DFT results

MACE-MPA-0 (machine-learned potential) predicts that KAuCl4 (C2/c) has a conventional cell volume (Z = 4) of 734.3 Å³.
DFT (PBEsol) predicts that GdIn (R-3m) has a unit cell volume (hexagonal axes, 6 atoms) of 157.2 Å³.
DFT (PBEsol) gives InCu4Sc (F-43m, #216) a unit cell volume (Z = 4) of 340.1 Å³.
DFT (PBE) predicts that PtPbBr6 (R-3m, #166) has a volume of the conventional unit cell (hexagonal axes) of 1008 Å³ and a number of formula units Z of 3.
DFT (r2SCAN) gives HfBaSb2O8 (P-3m1, #164) a unit cell volume of 214.5 Å³, a number of atoms in the cell of 12 and a volume per atom of 17.88 Å³.
DFT (PBE) predicts that In2GeSiO7 (Cm, #8) has a unit cell volume (22 atoms) of 283.8 Å³ and a volume per atom of 12.90 Å³.
MACE-MPA-0 (machine-learned potential) gives NiTaP (Pnma, #62) a cell volume V of 156.1 Å³, a number of formula units Z of 4 and a volume per atom of 13.01 Å³.
HSE12+SOC predicts that Zr4Ta4Al3Ga (Amm2) has a unit cell volume of 462.6 Å³ and a number of atoms in the cell of 24.
DFT (r2SCAN) predicts that Al6Cr (Cmcm, #63) has a cell volume V of 439.6 Å³ and a number of formula units Z of 4.
hybrid DFT (HSE06) predicts that NaAgGeF6 (Pnn2) has a volume of the conventional unit cell of 295.0 Å³ and a number of atoms in the cell of 18.
DFT-LDA gives Ta2ZrC3 (I4/mmm, #139) a unit cell volume (12 atoms) of 135.9 Å³.
DFT (PBEsol) gives GaZn2AgO4 (P2/m, #10) a cell volume V (Z = 1) of 90.11 Å³.
PBEsol+D3(BJ) gives LaLuSe3 (P21/m) (remark: doubtful: it relaxed to a cell whose proportions differ from the given one's by over 8%) a cell volume V of 263.1 Å³ and a number of formula units Z of 2.
B3LYP predicts that BAl6Sb6As (R3m, #160) has a cell volume V (hexagonal axes, 42 atoms) of 1165 Å³.
r2SCAN+rVV10 predicts that HgGeSe (P21/m, #11) has a unit-cell volume of 145.9 Å³ and a number of formula units Z of 2.
DFT (r2SCAN) gives W2Al2TeO12 (Cmm2, #35) a cell volume (Z = 2) of 364.8 Å³.